Simulation summary

Task: estimate the r2SCAN+U result for AgCr(PO<sub>4</sub>)<sub>2</sub> in P-1.
Answer: distance between the nearest phosphorus and oxygen atoms 1.52 Å, distance between the nearest chromium and oxygen atoms 1.83 Å and distance between the nearest silver and oxygen atoms 2.11 Å

Q: What does r2SCAN+rVV10 give for ordered Cd<sub>0.6</sub>Zn<sub>0.4</sub>Te<sub>0.2</sub>Se<sub>0.8</sub> in Imm2?
A: The occupation n_4d per Cd atom is 10, the occupied Cd 4d band centre relative to the VBM is -8.45 eV, the occupation n_3d per Zn atom is 10, the occupied Zn 3d band centre relative to the VBM is -6.88 eV, the occupation n_5s per Te atom is 1.9 and the occupied Te 5s band centre relative to the VBM is -10.90 eV.

Task: estimate the HSE06 hybrid DFT result for monoclinic Ba2Cu2SSeTe in Cm, no. 8.
Answer: shortest bond length from Ba to its first coordination sphere 3.005 Å and maximum first-shell bond length around barium 3.054 Å

Q: What does r2SCAN meta-GGA give for the (11-20) surface of YMgZn in P-62m (ending in 2 Mg over 3 Zn)?
A: The workfunction is 3.64 eV.

Q: What does r2SCAN meta-GGA give for LaAl12O19 in P63mc?
A: The volumetric mass density is 4.26 g cm⁻³, the formation energy with respect to competing phases is 68 meV/atom, the atomisation energy per atom is 6.41 eV atom⁻¹ and the Fermi-level density of states is 0.11 per eV per atom.

Task: estimate the r2SCAN meta-GGA result for a (001)-oriented surface of TaPt<sub>3</sub> in Pmmn (outermost layer 2 Pt, subsurface TaPt).
Answer: workfunction 5.24 eV

Q: What does r2SCAN + SOC give for hole transport in NaBaPdH<sub>3</sub> in P6<sub>3</sub>/mmc?
A: The Seebeck coefficient at 600 K and a carrier concentration of 1e+18 cm⁻³ is 664 uV/K, the Seebeck coefficient at 600 K and a carrier concentration of 1e+19 cm⁻³ is 466 uV/K, the Seebeck coefficient at 600 K and a carrier concentration of 1e+20 cm⁻³ is 271 uV/K and the Seebeck coefficient at 600 K and a carrier concentration of 1e+21 cm⁻³ is 98 uV/K.

Task: estimate the HSE06 hybrid DFT result for P on the In site (PIn) in ordered In<sub>0.875</sub>Al<sub>0.125</sub>P in F-43m (4a site at (0, 0, 0)) (remark: further charges may be stable).
Answer: (+/2+) defect level above the top of the valence band 1.11 eV, (+/2+) defect level below the bottom of the conduction band 0.59 eV, (0/+) defect level above the top of the valence band 1.31 eV and (0/+) defect level below the bottom of the conduction band 0.39 eV

Task: estimate the r2SCAN+U shifted to the HSE06 gap result for CaCo3O(PO4)3 in P21/m.
Answer: calculated onset energy in excess of the band gap E<sub>g</sub> 0.06 eV, E<sub>onset</sub> (direct absorption, α = 10/μm) 2.93 eV, coefficient of direct absorption for 589 nm light 0.00 per μm and limiting efficiency of a 0.5-micrometre-thick solar cell based on the direct absorption spectrum 14.8 %

Q: What does r2SCAN+rVV10 give for Cs<sub>2</sub>AgYbCl<sub>6</sub> in Fm-3m?
A: The Yb-site μ<sub>spin</sub> magnitude (incl. SOC) is 0.71 μ_B.

Task: estimate the r2SCAN meta-GGA result for TiNbCu2Sn4 in P4mm.
Answer: interband ε<sub>2</sub> averaged over 800–2500 nm 31

Q: What does r2SCAN meta-GGA give for B3AsO6 in C2 (at 300 K)?
A: The size of cubic forces relative to harmonic forces in per cent for classical thermal motion is 12, the percentage contribution of four-phonon processes to the scattering of heat-carrying phonons is 27 and the coherences' conductivity κ<sub>C</sub> as a percentage of total lattice thermal conductivity is 12.

Task: estimate the r2SCAN meta-GGA result for YTi<sub>2</sub>Ga<sub>4</sub> in I4/mmm.
Answer: density of states at the Fermi level 0.51 per eV per atom

Q: What does r2SCAN+rVV10 give for K2Ti(OH)6 in R-3?
A: The elastic shear modulus is 10.1 GPa, the modulus of elasticity is 27.2 GPa, the Poisson's ratio ν is 0.34, the volumetric mass density is 2.28 g cm⁻³, the K is 26.8 GPa and the universal anisotropy index A^U is 4.1.

Q: What does r2SCAN meta-GGA give for ZrBe2 in P6/mmm?
A: The unscreened Drude plasma energy is 4.94 eV, the minimum unscreened plasma energy over polarizations is 4.39 eV, the lowest plasmon frequency is 5.84 eV, the plasmonic figure of merit −ε′/ε″ at 633 nm is 0.56, the solar absorptivity of the opaque material is 42 % and the luminous transmittance T<sub>lum</sub> for a 10 nm thin film is 43 %.

Task: estimate the r2SCAN meta-GGA result for AuGaO<sub>2</sub> in R-3m.
Answer: linear pressure coefficient of E<sub>g</sub> 11.3 meV/GPa, calculated bandgap volume deformation potential α<sub>V</sub> -1.96 eV, calculated direct-gap volume deformation potential a<sub>V</sub> -4.55 eV and K 173 GPa